BaGdCo₂O₅ (P4/mmm) | r²SCAN | mass per unit volume: 7.17 g/cm3 | E_hull (compound itself excluded from the hull): 23 meV/atom | cohesive energy per atom: 5.62 eV atom⁻¹ | DOS(E_F): 0.30 per eV per atom
(NH4)2ZnF4 (P21/c) | HSE | calculated minimum direct band gap: 6.73 eV | calculated E_gap with SO coupling: 6.73 eV
AgScSe2 (P212121) | r2SCAN+SOC | spin-splitting energy ΔE (VB): 0.00 meV | valence-band spin-splitting strength α_v: 0.09 eV Å | SOC-induced conduction-band spin splitting: 0.00 meV
In₂Ga₂AsP₂Sb (P2), at 2 GPa | GGA-PBEsol | lowest zone-centre optic mode frequency (negative when imaginary): 47.56 cm-1
ScMg₃Zn₈ (P3m1) | r²SCAN | Sc 3d partial density of states at the Fermi level per eV per Sc atom: 1.17 | Zn 3d partial density of states at the Fermi level per eV per Zn atom: 0.008
InTaO₄ (Cmmm), on the lattice of GaTaO4 | HISS | calculated min. direct gap: 5.452 eV
ThCu₂Sb₂ (P3̄m1) | GGA-PBEsol | volume: 22.7 Å^3/atom
SrCaTi₂O₆ (Imm2) | r²SCAN | lowest zone-centre optic mode frequency (negative when imaginary): -82.03 cm-1
Nb3TeI7 (P3m1), sheet, 3 layers | HSE06+D3(BJ) (remark: doubtful) | surface ionization energy: 3.94 eV
TiFeRuAl (F4̄3m) | r²SCAN | calculated energy band gap: 0.00 eV
NiP₂ (Pnnm) | r²SCAN | DOS at E_F: 0.19 per eV per atom
In4Ga2AlP7 (R3m), +1% uniaxial strain along [1-100] | HSE | calculated min. direct gap: 1.522 eV
Rb2CdPuO6 (Fm-3m) | r²SCAN | Cd 4d partial density of states at the Fermi level per eV per Cd atom: 0.076 | Pu 6d partial density of states at the Fermi level per eV per Pu atom: 0.006 | Pu 5f partial density of states at the Fermi level per eV per Pu atom: 0.32 | O 2p partial density of states at the Fermi level per eV per O atom: 0.47
Fe₄PdPt₃ (Pmmm) | r²SCAN | μ_0M_s: 1.50 T | spin polarization at the Fermi level: -58 %
NbVCrFe (F4̄3m) | r²SCAN | imaginary part of the interband dielectric function at 3 eV: 22 | imaginary part of the interband dielectric function at 5 eV: 14
C₁₈H₁₀Te₄ (P1̄) | rVV10 | volume: 12.9 Å^3/atom
NaPb2MnF11 (C2/m) | r2SCAN+U | effective mass of electrons along the crystallographic c axis: 0.55 m_e | m_e*[010]: 0.65 m_e | electron effective mass perpendicular to the bc plane: 0.90 m_e
ZnBeS₂ (Pna2₁), at 300 K | r²SCAN | median mean free path of heat-carrying phonons: 280 nm | median heat-carrier speed: 3.4 km/s | median lifetime of heat-carrying phonons: 72 ps
TlAuPaTe₃ (P2₁/m) | r2SCAN+rVV10 | net magnetic moment μ: 0.00 μ_B/atom
Eu₃RuO₇ (Cmcm) | r²SCAN | C11: 280 GPa | C12: 105 GPa | C13: 115 GPa | C22: 183 GPa | C23: 53.0 GPa | C33: 265 GPa
MgTiIrPt (I4̄m2) | r²SCAN | unscreened plasma frequency: 4.71 eV | Fermi-surface rms average of v_F: 6.94 ×10⁵ m/s | λ × ρ_0: 15.6 ×10⁻¹⁶ Ω m² | minimum unscreened plasma frequency: 1.49 eV | plasma frequency along the direction where it is highest: 7.88 eV | ρλ product along the best axis: 5.62 ×10⁻¹⁶ Ω m²
FeCo (Cmmm) | r²SCAN | unscreened plasma frequency: 6.94 eV | Fermi-surface rms average of v_F: 6.51 ×10⁵ m/s | λ × ρ_0: 8.54 ×10⁻¹⁶ Ω m² | minimum unscreened plasma frequency: 6.58 eV | plasma frequency along the direction where it is highest: 7.23 eV | ρλ product along the best axis: 8.23 ×10⁻¹⁶ Ω m²
Ti₄VN₄ (I4/m) | r2SCAN+DMFT at 600 K with no U on the anions | conductivity spectral weight from 0 to 0.5 eV in DMFT, normalised to its band-theory value: 95 % | DMFT luminous transmittance of a 10 nm thick metallic film: 27 % | DMFT solar absorptance of a flat surface: 37.7 % | DMFT absorption coefficient at 5000 nm: 31.4 per μm | DMFT-calculated reflectivity R at λ = 5000 nm: 86 % | paramagnetic gap from the DMFT optics calculation: 0.0 eV
Rb₂AgF₅ (P4/mmm) | r²SCAN | cohesive energy per atom: 3.25 eV atom⁻¹ | mass per unit volume: 3.89 g/cm3
Mn₂Ga₅ (P4/mbm) | r2SCAN+DMFT at 600 K with a fixed double counting, paramagnetic | DMFT spectral gap in the paramagnetic state: 0.0 eV | largest equal-time local moment along one axis in DMFT: 2.78 μ_B | largest PM-state long-lived site magnetic moment along one axis calculated with DMFT: 2.19 μ_B
Co₆ZnAs₄ (P6̄m2) | r²SCAN | distance between the nearest cobalt and arsenic atoms: 2.26 Å | distance between the nearest zinc and arsenic atoms: 2.76 Å
Ti₃CuZn₂ (P4/mmm), neutral Cu on the Zn site, 24-atom cell | r²SCAN | avg. 1NN radial relaxation around the defect (+ outward, − inward): -0.013 Å | maximum atomic displacement in the host lattice: 0.022 Å
In3AlP4 (P-43m), temperature: 300, grain: 2 | Boltzmann equation in the hybrid HSE06 | orientationally averaged κ_ph at T = 300 K from the BTE with HSE06 force constants: 40.85 W/m·K | lowest directional lattice thermal conductivity at 300 K from the Boltzmann transport equation with HSE06: 40.85 W/m·K | κ_ph anisotropy ratio (max/min, 300 K, HSE06-BTE): 1.00 | HSE06 mean relative line width of the phonon modes at 300 K from the Peierls-Boltzmann equation: 0.50 % | HSE06 BTE fraction of phonon thermal conductivity arising from intermode tunneling at 300 K: 0.42 % | mean LTC in 2 nm grains at 300 K from Boltzmann transport calculations with the HSE06 hybrid functional: 0.652 W/m·K
ZnAl₂GeN₄ (I4̄2m), Ga replacing Ge | HSE (remark: further charges may be stable) | (+1/0) thermodynamic transition level above the valence band edge: 0.09 eV | donor ionization energy (+1/0): 4.13 eV | acceptor ionization energy (0/-1): 0.70 eV | (0/-1) thermodynamic transition level below the conduction band edge: 3.53 eV
Gd₃TaO₇ (Cmcm) | r²SCAN | Curie–Weiss temperature: -14 K
K₂CdSiO₄ (Pca2₁) | r²SCAN | hole mass along the b-axis: 12 m_e | effective mass of holes in the c direction: 12 m_e
Sc₂Mo₄Si₅ (Ibam) | r²SCAN | DOS at E_F: 0.46 per eV per atom